* W2VTi (space group F-43m): HSEsol lowest zone-center optical phonon frequency (negative if imaginary) 175.2 1/cm
* Ir2FeHf3 (space group P4/mmm), (001) plane strained biaxially by +2.4%: SOGGA (remark: doubtful) D(E) averaged from about 0.2 eV below to about 0.2 eV above E_F 0.597 states/eV per atom
* Au2YLa3 (space group Pmc2_1): r2SCAN width of the photon-energy range with hyperbolic dispersion 0.00 eV, average interband dielectric loss factor ε″ over the 800–2500 nm band 37
* C7H17Cl3NOTa (space group P-1): r²SCAN+rVV10 mean Bader basin volume V_Bader of N 11.9 Å³, mean Bader basin volume V_Bader of H 7.0 Å³, mean Bader basin volume V_Bader of Ta 10.8 Å³, mean Bader basin volume V_Bader of C 8.9 Å³, mean Bader basin volume V_Bader of O 13.0 Å³, mean Bader basin volume V_Bader of Cl 30.8 Å³
* Ag2PbO2 (space group C2/c): r2SCAN mean Bader basin volume V_Bader of Ag 20.1 Å³, mean Bader basin volume V_Bader of Pb 23.6 Å³, mean Bader basin volume V_Bader of O 12.3 Å³
* Lu2SrS4 (space group Pnma): r2SCAN E_above_hull 0.0 meV atom⁻¹, E_coh 5.60 eV per atom, crystal density 5.72 g/cm^3 [expt.: density = 5.84 g/cm³ (CaFe2O4 type, X-ray density)]
* Nb2Ba4O9 (space group P6_3/m): r2SCAN E_above_hull 0.0 meV atom⁻¹, E_coh 6.25 eV per atom, crystal density 5.49 g/cm^3
* BaMoO6Se (space group P2_1/c), vanadium incorporated on the molybdenum sublattice: r²SCAN with HSE06 band edges (+/3+) transition level above the valence band 1.11 eV, (+/3+) transition level below the conduction band 3.31 eV, (-/+) transition level above the valence band 1.82 eV, (-/+) transition level below the conduction band 2.60 eV
* PdNi4Nb (space group F-43m): r²SCAN+SOC nickel orbital moment m_orb for S ∥ a 0.011 Bohr magnetons
* MoHfTe2SeS (space group P-3m1), temperature: 300: a constant relaxation time in r²SCAN with spin-orbit coupling intrinsic (undoped) thermoelectric power at room temperature -102 uV/K
* Ba2MnZn2As2O2 (space group I4/mmm), (101) surface, ending in half a plane of MnO over As: r2SCAN sphere-integrated magnetisation of the outermost manganese atoms 4.02 Bohr magnetons
* AlInRb2Se4 (space group Fddd): r²SCAN+rVV10 main component V_zz of the EFG tensor at Rb 3.50 ×10²¹ V/m², (V_xx − V_yy)/V_zz at the Rb site 0.16, abs(C_Q) for Rb 11.3 MHz, highest pure quadrupole resonance frequency of rubidium 5.67 MHz, main component V_zz of the EFG tensor at In -3.69 ×10²¹ V/m², (V_xx − V_yy)/V_zz at the In site 0.77
* YSr2SbO6 (space group C2/m): PBEsol lowest zone-center optical phonon frequency (negative if imaginary) 70.61 1/cm, ⟨ε_∞⟩ 4.029, directionally averaged long-wavelength refractive index 2.007
* ordered Hf0.5Ti0.5S3 (space group Pm): r²SCAN+rVV10 vib. free energy (50 K) 45 meV atom⁻¹, vib. free energy (100 K) 42 meV atom⁻¹, vib. free energy (200 K) 29 meV atom⁻¹, vib. free energy (298 K) 6 meV atom⁻¹, vib. free energy (600 K) -104 meV atom⁻¹, vib. free energy (1000 K) -309 meV atom⁻¹
* SnBa2S4 (space group P2_1/c), holes in the valence band: r²SCAN+SOC Seebeck coefficient S at T = 600 K and doping concentration 1e+18 cm⁻³ 722 uV/K, Seebeck coefficient S at T = 600 K and doping concentration 1e+19 cm⁻³ 524 uV/K, Seebeck coefficient S at T = 600 K and doping concentration 1e+20 cm⁻³ 325 uV/K, Seebeck coefficient S at T = 600 K and doping concentration 1e+21 cm⁻³ 118 uV/K
* Al4Ga2N3As3 (space group Cm): PBEsol E_form -0.46 eV per atom